Computed values

[r2SCAN+rVV10] amorphous Ta58Y37Hf5 oxide (remark: a learned potential made the glass): density = 7.17 g/cm³
[SCAN] SrRuTeO₆ [P312], biaxially strained by -0.75% in the (0001) plane: magnetic moment = 0.22 μB/atom
[PBEsol] Ba₂PdO₃ [Immm], (001) facet, 19.8 Å thick film: surface energy = 0.47 J/m2
[r²SCAN] CuNiAsS₂ [Cmc2₁]: resistivity times mean free path along worst axis = 46.5 ×10⁻¹⁶ Ω m²
[PBEsol+DMFT] VHf₃S₇Se [P3m1]: largest lasting moment of a d shell in the paramagnet = 1.084 μB, largest instantaneous moment of a d shell = 1.946 μB, mass enhancement of the quasiparticles = 2.039
[r²SCAN] MnNiPd₃ [Cmcm]: nearest neighbours (Mn–Pd) = 2.63 Å, nearest neighbours (Ni–Pd) = 2.63 Å
[r2SCAN+rVV10] LaBiS [I4/mmm]: unscreened plasma energy of free electrons = 4.92 eV, least unscreened plasma energy over polarisations = 0.80 eV, lowest plasmon = 11.82 eV, sunlight absorbed by an opaque piece = 45 %, width of hyperbolic range = 1.54 eV
[r2SCAN+SOC] V2O5 [Cc], holes: Seebeck coefficient at 600 K (doping 1e+18 per cm³) = 759 μV/K, Seebeck coefficient at 600 K (doping 1e+19 per cm³) = 560 μV/K, Seebeck coefficient at 600 K (doping 1e+20 per cm³) = 363 μV/K, Seebeck coefficient at 600 K (doping 1e+21 per cm³) = 170 μV/K